Computed values

1. Ba2CoNbO6 [C2/c]: r2SCAN+U density ρ 6.50 g/cc, formation energy with respect to competing phases 16 meV atom⁻¹
2. ordered CuTe0.5Se0.5 [P4mm]: PBEsol density ρ 7.04 g/cc, DOS at E_F 0.61 per eV per atom
3. Cu6TiWS8 [F-43m]: r2SCAN density ρ 4.49 g/cc, formation energy with respect to competing phases -18 meV atom⁻¹, E_coh 4.40 eV/atom
4. PbFe4S7 [P1]: r2SCAN density ρ 3.91 g/cc, formation energy with respect to competing phases 64 meV atom⁻¹, E_coh 4.01 eV/atom
5. K2Ga3 [I4/mmm]: r2SCAN+rVV10 density ρ 3.57 g/cc, formation energy with respect to competing phases -28 meV atom⁻¹, E_coh 2.42 eV/atom
6. LaBiI2F [P-3m1]: r2SCAN density ρ 5.95 g/cc, formation energy with respect to competing phases 16 meV atom⁻¹, E_coh 4.07 eV/atom
7. NbNi4Be2Si2 [I4/mmm]: r2SCAN density ρ 6.77 g/cc, formation energy with respect to competing phases 81 meV atom⁻¹, E_coh 5.17 eV/atom, DOS at E_F 0.36 per eV per atom
8. rubidium auride [I41md]: PBE density ρ 5.32 g/cc, formation energy with respect to competing phases 45 meV atom⁻¹, E_coh 2.14 eV/atom [expt.: RbAu (CsCl type, Pm-3m): density 6.78 g/cm³]
9. Pt5Ga3 [Cmmm]: PBE density ρ 16.07 g/cc, formation energy with respect to competing phases 8 meV atom⁻¹, E_coh 4.99 eV/atom, DOS at E_F 0.35 per eV per atom
10. KAgSb [P63/mmc]: PBEsol density ρ 4.67 g/cc, DOS at E_F 1.03 per eV per atom
11. Ca2TcO4 [Pbam]: r2SCAN density ρ 4.59 g/cc, formation energy with respect to competing phases 27 meV atom⁻¹, E_coh 5.74 eV/atom
12. KC3F [P-3m1]: r2SCAN+rVV10 density ρ 2.25 g/cc, formation energy with respect to competing phases 77 meV atom⁻¹, E_coh 6.10 eV/atom, DOS at E_F 0.00 per eV per atom
13. Sr2AgCd [Fm-3m]: r2SCAN density ρ 5.25 g/cc, formation energy with respect to competing phases 57 meV atom⁻¹, DOS at E_F 0.81 per eV per atom
14. Ni2CrCl6 [Pnnm]: r2SCAN+U+rVV10 density ρ 3.55 g/cc, formation energy with respect to competing phases 65 meV atom⁻¹
15. LuPt2Cu [Fm-3m]: PBE density ρ 15.33 g/cc, formation energy with respect to competing phases 129 meV atom⁻¹, E_coh 5.40 eV/atom, DOS at E_F 0.54 per eV per atom
16. NiMnCrO4 [C2/c]: r2SCAN+U density ρ 5.19 g/cc, formation energy with respect to competing phases 59 meV atom⁻¹
17. CrSiF6 [P-1]: r2SCAN+rVV10 density ρ 3.58 g/cc, formation energy with respect to competing phases -2 meV atom⁻¹, E_coh 4.91 eV/atom
18. sodium thioarsenite [R3c]: r2SCAN+rVV10 density ρ 2.65 g/cc, formation energy with respect to competing phases 12 meV atom⁻¹, E_coh 3.25 eV/atom [expt.: Na3AsS3 (P213): density 2.47 g/cm³]
19. Ba2Mn3As3F [P4/mmm]: r2SCAN+rVV10 density ρ 5.65 g/cc, formation energy with respect to competing phases 10 meV atom⁻¹, E_coh 4.31 eV/atom
20. aluminum phosphate [Cc]: r2SCAN+rVV10 density ρ 2.24 g/cc, formation energy with respect to competing phases 23 meV atom⁻¹, E_coh 5.98 eV/atom [expt.: AlPO4 (phase not stated): density 2618 kg/m³ (single crystal)]
21. Rb3LaI3Br3 [C2/c]: r2SCAN+rVV10 density ρ 4.01 g/cc, formation energy with respect to competing phases 41 meV atom⁻¹, E_coh 3.48 eV/atom
22. lithium fluoride: r2SCAN density ρ 2.71 g/cc, formation energy with respect to competing phases -764 meV atom⁻¹, E_coh 4.40 eV/atom [expt.: density 2.6 g/cm³ (rock-salt), cohesive energy 850 kJ/mol]
23. lead fluoride [P4/nmm]: vdW-DF-cx density ρ 8.72 g/cc, formation energy with respect to competing phases 28 meV atom⁻¹ [expt.: PbF2 (phase not stated): density 8.24 g/cm³ (293 K, one of two values)]
24. BeGa2SnAs4 [I-4]: r2SCAN density ρ 5.22 g/cc, formation energy with respect to competing phases 2 meV atom⁻¹, E_coh 3.38 eV/atom
25. lithium tetrasilicate [C2]: r2SCAN density ρ 2.16 g/cc, E_coh 6.01 eV/atom
26. NaTlAg2Cl4 [Pmmm]: r2SCAN density ρ 5.00 g/cc, formation energy with respect to competing phases 65 meV atom⁻¹, E_coh 2.84 eV/atom
27. Cu3ZnScTe4 [P-43m]: r2SCAN+rVV10 density ρ 5.97 g/cc, E_coh 3.58 eV/atom
28. BeMn2O4 [P21/c]: r2SCAN+U density ρ 4.58 g/cc
29. vanadium(II) fluoride [Pa-3]: PBE density ρ 4.26 g/cc, formation energy with respect to competing phases 139 meV atom⁻¹, E_coh 4.99 eV/atom [expt.: VF2 (tetragonal, P42/mnm): density 3960 kg/m³]
30. AuAlSe2 [Cc]: r2SCAN density ρ 6.43 g/cc, E_coh 3.65 eV/atom
31. NaNdTe2 [Fd-3m]: PBE density ρ 5.19 g/cc, formation energy with respect to competing phases -65 meV atom⁻¹
32. Li2AlTeI3 [Cm]: r2SCAN+rVV10 density ρ 3.91 g/cc, formation energy with respect to competing phases 34 meV atom⁻¹, E_coh 3.00 eV/atom